- spinel Co3S4: r²SCAN unit-cell volume (56 atoms) 792.0 Å³, volume per atom 14.14 Å³
- Cd3Te2Se in Cc: HSE06+D3 cell volume 754.8 Å³, number of formula units Z 4, volume per atom 31.45 Å³
- MgCdSSe in Cm: r²SCAN volume of the unit cell 617.0 Å³, number of atoms in the cell 24
- SrYSi in P4/nmm: r²SCAN unit cell volume 182.9 Å³, number of atoms in the cell 6
- ScWP2 in P-1: r2SCAN+rVV10 conventional cell volume 263.0 Å³, number of formula units Z 4
- Sr3SnTe4 in Pmm2: PET-OMAD-S (machine-learned potential) cell volume V 280.0 Å³, number of atoms in the cell 8
- TiMoC in R3m: MACE-MPA-0 (machine-learned potential) conventional cell volume (hexagonal axes) 112.4 Å³, number of formula units Z 3, volume per atom 12.49 Å³
- MoN in P63/mmc: SevenNet-0 (machine-learned potential) unit-cell volume (Z = 4) 81.79 Å³